{"compound": "Rb2CuCoBr6", "space_group": "P-1", "method": "r²SCAN+U+rVV10", "unit-cell volume (Z = 1) [Å³]": 280.9}
{"compound": "Au3NbTe4", "space_group": "P-42m, tetragonal", "method": "DFT-r2SCAN", "volume of the unit cell [Å³]": 230.7, "number of formula units Z": 1}
{"compound": "Ta3S4", "space_group": "C2/m, monoclinic", "method": "DFT-PBE", "volume of the conventional unit cell (14 atoms) [Å³]": 245.1, "volume per atom [Å³]": 17.51}
{"compound": "Ga2PSb", "space_group": "P-4m2", "method": "DFT (LDA)", "conventional cell volume (4 atoms) [Å³]": 94.47}
{"compound": "CsLi3TiS4", "space_group": "R3m", "method": "HSEsol", "volume of the unit cell (hexagonal axes, Z = 3) [Å³]": 705.2}
{"compound": "Y2ZrO4F2", "space_group": "P-3m1, trigonal", "method": "r²SCAN+rVV10", "unit cell volume (9 atoms) [Å³]": 110.4}
{"compound": "ScIn2Al", "space_group": "P4/mmm, tetragonal", "method": "DFT-r2SCAN", "conventional cell volume (4 atoms) [Å³]": 82.64}
{"compound": "ZrTi2Te6", "space_group": "P-31m, trigonal", "method": "BEEF-vdW", "unit cell volume [Å³]": 267.5, "number of atoms in the cell": 9, "volume per atom [Å³]": 29.72}
{"compound": "Ca3Ag2Zn", "space_group": "Cmmm, orthorhombic", "method": "DFT-PBEsol", "unit-cell volume [Å³]": 287.2, "number of formula units Z": 2}
{"compound": "Na5PS", "space_group": "P4/mmm, tetragonal", "method": "DFT-HSE06", "volume of the conventional unit cell [Å³]": 153.4, "number of atoms in the cell": 7}
{"compound": "InAl2NP2", "space_group": "Imm2, orthorhombic", "method": "DFT-r2SCAN", "unit cell volume [Å³]": 219.1, "number of atoms in the cell": 12, "volume per atom [Å³]": 18.26}
{"compound": "Ag3SbO4", "space_group": "P4122", "method": "DFT-r2SCAN", "unit cell volume (Z = 4) [Å³]": 446.4}
{"compound": "ScAuGe", "space_group": "P42/mmc", "method": "DFT-PBE", "cell volume V [Å³]": 129.8, "number of atoms in the cell": 6}
{"compound": "MoCo", "space_group": "R-3m, rhombohedral", "method": "DFT (LDA)", "remark": "not the ground state", "volume of the conventional unit cell (hexagonal axes, Z = 3) [Å³]": 74.90, "volume per atom [Å³]": 12.48}
{"compound": "HgPdP2O7", "space_group": "C2/c", "method": "DFT-r2SCAN", "unit cell volume [Å³]": 611.6, "number of formula units Z": 4}
{"compound": "HfNi2Si2", "space_group": "I4/mmm", "method": "DFT-PBE", "volume of the unit cell [Å³]": 136.7, "number of formula units Z": 2}
{"compound": "BaFe2TiO6", "space_group": "R3m", "method": "r²SCAN+U", "conventional cell volume (hexagonal axes, 240 atoms) [Å³]": 2839}
{"compound": "ZrIrBi", "space_group": "F-43m, cubic", "method": "DFT-r2SCAN", "volume of the conventional unit cell (Z = 4) [Å³]": 267.5}
{"compound": "Co3AuN", "space_group": "P-4m2, tetragonal", "method": "SevenNet-0 (machine-learned potential)", "remark": "not the ground state", "volume of the conventional unit cell [Å³]": 55.27, "number of atoms in the cell": 5}
{"compound": "Cd2Hg2S3Se", "space_group": "Pmm2", "method": "Stillinger-Weber (force field)", "conventional cell volume (8 atoms) [Å³]": 205.5}
{"compound": "MgPtCuSn", "space_group": "F-43m, cubic", "method": "PBEsol+SOC", "unit cell volume [Å³]": 258.7, "number of atoms in the cell": 16}
{"compound": "Sn2Ge7Si", "space_group": "Cm, monoclinic", "method": "DFT-PBEsol", "conventional cell volume [Å³]": 492.6, "number of formula units Z": 2}
{"compound": "Pb2Hg2Se3Te", "space_group": "P3m1, trigonal", "method": "PET-OMat-S (machine-learned potential)", "unit cell volume [Å³]": 259.4, "number of formula units Z": 1, "volume per atom [Å³]": 32.43}
{"compound": "LaHfNO2", "space_group": "Pmma, orthorhombic", "method": "r²SCAN+rVV10", "cell volume (10 atoms) [Å³]": 139.1}